Calculated properties

r²SCAN+SOC predicts that holes in Cu3AsO4 (P-43m) (remark: The undoped crystal's own electrons and holes change the coefficient by 10 μV/K or more up to 10²¹ per cm³ at 300 K, up to 10²¹ at 600 K and up to 10²¹ at 900 K, and the second set's often at heavier doping and lower temperature too. Those values, of which some even have their sign reversed, hang on the overlap, and on giving electrons and holes the same relaxation time. r2SCAN can close a real gap. HSE06 gives these bands a gap of 0.36 eV) has a highest power factor over relaxation time (300 K) of 0.90 ×10¹⁰ W/(m K² s) and a highest power factor over relaxation time (600 K) of 0.011 ×10¹⁰ W/(m K² s).

BEEF-vdW predicts that MgAl2B6 (R-3m) has a volume of 9 Å³ per atom.

r²SCAN gives La<sub>2</sub>O<sub>4</sub>SiTe (Pbcm) an energy above hull of 0.0 meV/atom, a cohesive energy of 6.51 eV/atom, a density of 6.12 g/cm³ and a formation energy with spin-orbit coupling of -3.239 eV/atom.

PET-MAD-S 1.6 (machine-learned potential) predicts that As<sub>2</sub>In<sub>7</sub>N<sub>3</sub>Sb<sub>2</sub> (P1) has an energy of formation of -0.1 eV per atom.

HSE06+SOC predicts that p-type conduction in leiteite (zinc metaarsenite) has a Seebeck coefficient at 300 K (doping 1e+18 per cm³) of 705 μV/K, a Seebeck coefficient at 300 K (doping 1e+19 per cm³) of 506 μV/K, a Seebeck coefficient at 300 K (doping 1e+20 per cm³) of 309 μV/K and a Seebeck coefficient at 300 K (doping 1e+21 per cm³) of 120 μV/K.

r²SCAN gives the Ho-Mg-Sn compound HoMgSn (I4/mmm) an absorption of a small sphere in water (400 to 700 nm) of 14 μm²/μm³ and an absorption of a small sphere in water (700 to 1350 nm) of 7.1 μm²/μm³.

r²SCAN+rVV10 gives the Mo-Cu compound MoCu<sub>2</sub> (C2/c) a volume of 13 Å³ per atom.

r²SCAN predicts that bixbyite aluminum oxide has a net moment of 0.0 μB per atom.

r²SCAN+U predicts that a (110) slab of magnesium vanadium oxide (Mg<sub>4</sub>VO<sub>5</sub>) (I4/m) (outermost layer MgO, subsurface MgO and VO) has an outer atoms move out from slab middle (Mg) of -0.08 Å and an outer atoms move out from slab middle (O) of -0.01 Å.

HSE gives PbZnSSe (R3m) (at 2 GPa) a calculated smallest direct gap of 1.602 eV.

r²SCAN predicts that WOsB2 (P-6m2) has a net moment of 0.0 μB per atom.

HSE06+SOC predicts that electrons in CaO (Pm-3m) has a Seebeck coefficient at 300 K (doping 1e+18 per cm³) of -522 μV/K, a Seebeck coefficient at 300 K (doping 1e+19 per cm³) of -326 μV/K, a Seebeck coefficient at 300 K (doping 1e+20 per cm³) of -145 μV/K and a Seebeck coefficient at 300 K (doping 1e+21 per cm³) of -40 μV/K.

PBE0 predicts that a pair made of Zr substituting for Si and N substituting for O in low quartz (silicon dioxide) has a binding energy (positive if they attract) (N_O(+1) + Zr_Si(0) → N_O–Zr_Si(+1)) of 0.12 eV, a binding energy (positive if they attract) (N_O(0) + Zr_Si(0) → N_O–Zr_Si(0)) of -0.34 eV and a binding energy (positive if they attract) (N_O(-1) + Zr_Si(0) → N_O–Zr_Si(-1)) of -0.16 eV.

r²SCAN predicts that yttrium niobium carbide (Y<sub>2</sub>Nb<sub>2</sub>C<sub>3</sub>) (C2/m) has a resistivity times mean free path along worst axis of 45.3 ×10⁻¹⁶ Ω m².

HSE predicts that a neutral Sb vacancy (next to 1 Ga and 3 In) in In5GaSb6 (P2) (24-atom cell, from the pure elements) (remark: doubtful: it includes the strain energy of another functional's geometry) has a defect formation energy of 2.7 eV.

HSE predicts that a pair made of S at a substitutional site and N at a substitutional site in cubic diamond (carbon) (remark: shallow levels aren't counted) has a highest stable charge of 2 e.

r²SCAN+rVV10 gives C7H4BClF3KO (P21/c) a field gradient Vzz (K) of 1.73 ×10²¹ V/m², a field gradient's asymmetry (K) of 0.96, a quadrupole coupling size (K) of 2.53 MHz, a highest NQR line (K) of 1.44 MHz, a field gradient Vzz (B) of -1.69 ×10²¹ V/m² and a field gradient's asymmetry (B) of 0.09.

r²SCAN gives SrPbSn2O6 (R3) (-0.8% uniaxial strain along [0001]) an energy relative to the unstrained cell of 0.203 meV/atom and a uniaxial stress, positive in tension of -0.544 GPa.

r²SCAN+rVV10 gives P63/mmc MoSe2(0001) on P-3m1 MgAl2C2(0001) a work of separation of 0.73 J/m², a shortest distance across of 2.68 Å and an interface dipole of 0.45 eV.

r²SCAN gives the Ta-V-Co compound Ta<sub>2</sub>V<sub>3</sub>Co (R-3m) a states at Fermi level with spin-orbit coupling of 0.76 per eV per atom and a cohesive energy with spin-orbit coupling of 5.76 eV/atom.

r²SCAN shifted to the HSE06 gap+SOC gives lanthanum bismuth telluride (La<sub>3</sub>BiTe<sub>6</sub>) (Cmc2<sub>1</sub>) a calculated onset above band gap of 0.32 eV, an onset of direct absorption at 10 per μm of 1.40 eV, a direct absorption at 589 nm of 18 per μm and an efficiency of an ideal solar cell 0.5 μm thick by direct absorption of 20.6 %.

PET-OMat-S (machine-learned potential) predicts that the Mn-Co-Ga compound MnCo<sub>5</sub>Ga<sub>2</sub> (I4/mmm) has a lowest optical phonon at the zone centre (negative if imaginary) of 148.6 cm⁻¹.

r²SCAN+rVV10 predicts that ordered GeSe<sub>0.75</sub>S<sub>0.25</sub> (R3m) has a volume of 23 Å³ per atom.

r²SCAN+SOC predicts that lanthanum iron cobalt silicide (La<sub>2</sub>FeCo<sub>3</sub>Si<sub>4</sub>) (P-4m2) has an orbital moments (spins along [110], Fe) of 0.064 μB.

r²SCAN gives Ti4PbC3 (P63/mmc) a volume of 13 Å³ per atom.

HSE predicts that Cs2RuO2F4 (C2/m) has a calculated least direct gap of 3.10 eV and a calculated band gap with spin-orbit coupling of 3.10 eV.

r²SCAN gives the Ti-Co-Ni compound Ti<sub>3</sub>CoNi<sub>2</sub> (P-3m1) a field gradient Vzz (Co) of 0.26 ×10²¹ V/m², a field gradient's asymmetry (Co) of 0.00, a quadrupole coupling size (Co) of 2.68 MHz and a highest NQR line (Co) of 0.575 MHz.

r²SCAN+SOC predicts that electron transport in B<sub>12</sub>ClH<sub>12</sub>Rb<sub>3</sub> (R-3m) has a highest power factor over relaxation time (300 K) of 3.7 ×10¹⁰ W/(m K² s), a highest power factor over relaxation time (600 K) of 13 ×10¹⁰ W/(m K² s) and a highest power factor over relaxation time (900 K) of 24 ×10¹⁰ W/(m K² s).

r²SCAN gives Ti2Nb2C3 (C2/m) (remark: without LO-TO splitting) a top optical phonon of 689 cm⁻¹.

Experimentally, SrZrO3 (Pnma) has a formation enthalpy of -422.6 kcal/mol (298 K). r²SCAN predicts that SZO (SrZrO<sub>3</sub>) (Cmcm) has an energy of formation of -3.6 eV per atom.

HSE06+SOC gives p-type conduction in ordered Cd<sub>0.5</sub>Zn<sub>0.5</sub>Se (I-42d) a highest power factor over relaxation time (with a coefficient of at least 100 microvolt per K, 600 K) of 23 ×10¹⁰ W/(m K² s).

r²SCAN predicts that Y6NSe3S2 (C2/m) has a volume of 21 Å³ per atom.